Computed values

KPdTlP2 in Cmcm was studied in r2SCAN+rVV10, where its unit cell volume (Z = 4) equals 494.2 Å³ and its volume per atom equals 24.71 Å³.

Sr2CaIn2As4 in C2/m was studied in r²SCAN, where its unit cell volume (Z = 2) equals 527.7 Å³.